Compound & Symmetry & System & Method & Result \\
\hline
triclinic Na4PbO4 (sodium orthoplumbate) & P-1 & at 300 K & r2SCAN & cubic anharmonic force as a percentage of the harmonic force at classical thermal displacements 23; percent of heat-carrying phonon scattering due to four-phonon processes 8; percentage of lattice thermal conductivity from wave-like tunnelling 16 \\
tetragonal Sc5PdGa2 & I4/mcm & - & r2SCAN & dNN(Ga–Ga) 2.49 angstrom; Sc–Ga nearest-neighbor distance 2.76 angstrom; Sc–Pd nearest-neighbor distance 2.94 angstrom \\